Calculated properties

MnScInTe3 (P21/m) by r²SCAN+rVV10 → energy of formation -0.83 eV/atom
Ni3Pt4Al2 (C2/m) by r²SCAN → energy of formation -0.57 eV/atom
Ge1 Ni2 Zr1 (P6₃/mmc) by SevenNet-0 (machine-learned potential) → energy of formation -0.64 eV/atom
Ni3 Pt3 Ti2 (Pmmm) by LAK (remark: doubtful: it includes the strain energy of another functional's geometry) → energy of formation -0.68 eV/atom
Br1 P1 Sr2 (I4₁/amd) by HSE06 → energy of formation -1.72 eV/atom
In4 S3 (C2/m) by r²SCAN → energy of formation -0.58 eV/atom
Ba4 O1 Zn1 (Cmcm) by r²SCAN → energy of formation -0.96 eV/atom
La4Mg3Ga (P4/mmm) by r²SCAN → energy of formation -0.24 eV/atom
C1 N1 Si2 V4 (P-3m1) by r²SCAN → energy of formation -0.72 eV/atom
half-Heusler YPtSb by PBE → energy of formation -1.22 eV/atom
Nowotny chimney-ladder Mn₁₅Si₂₆ by r²SCAN+rVV10 → energy of formation -0.27 eV/atom
La1 Mg1 Y1 (I4mm) by PBEsol → energy of formation -0.03 eV/atom
Bi3SbTe6 (Cm) by rVV10 → energy of formation -0.18 eV/atom
Ag2 Ba1 Se4 Sn1 (I-42m) by HSE06 → energy of formation -0.87 eV/atom
rhombohedral Bi₂Te₃ (R-3m) by r²SCAN → energy of formation -0.27 eV/atom; vs experiment: formation enthalpy -77.4 kJ/mol (298 K)
K4NaCuAs2 (P63/mmc) by r²SCAN+rVV10 → energy of formation -0.42 eV/atom
Sc4PdAg (F-43m) by r²SCAN → energy of formation -0.44 eV/atom
Ba2 Mo1 O6 Sc1 (Fm-3m) by LDA (remark: doubtful: it includes the strain energy of another functional's geometry) → energy of formation -3.23 eV/atom
H5 La2 (I4₁/amd) by LDA (remark: doubtful: it includes the strain energy of another functional's geometry) → energy of formation -0.75 eV/atom
LiSnF5 (C2/c) by r²SCAN → energy of formation -2.85 eV/atom
Ag2 Ge1 S4 Sn1 (Pmn2₁) by r²SCAN → energy of formation -0.34 eV/atom
Al5 Se8 (F-43m) by r²SCAN → energy of formation -0.88 eV/atom
Be4 Cd1 Se5 (P3m1) by SevenNet-0 (machine-learned potential) → energy of formation -0.70 eV/atom
Ir1 Si1 (P6₃/mmc) by PET-MAD-S 1.6 (machine-learned potential) → energy of formation -0.62 eV/atom; vs experiment: Ir1 Si1 (Pnma): formation enthalpy -134 kJ/mol (298 K)
Ni1 Rb2 S2 (Immm) by r²SCAN+rVV10 → energy of formation -1.01 eV/atom
As1 P5 Y6 (C2/m) by PBEsol → energy of formation -1.67 eV/atom
B11 TiAu (P4/nmm) by optB86b-vdW → energy of formation -0.46 eV/atom
H2 I1 K1 Se1 (Pmma) by r²SCAN+rVV10 → energy of formation -0.64 eV/atom
Ga2 Mg1 Sr1 Zn2 (P-3m1) by r²SCAN → energy of formation -0.34 eV/atom
Al2 As1 In3 N2 P2 (Cm) by AM05 (remark: doubtful: it includes the strain energy of another functional's geometry) → energy of formation -0.22 eV/atom
Nb1 W3 (Ama2) by SevenNet-l3i5 (machine-learned potential) → energy of formation -0.05 eV/atom
Cs2 Pd1 Se2 (Immm) by PET-OMAD-S (machine-learned potential) → energy of formation -0.92 eV/atom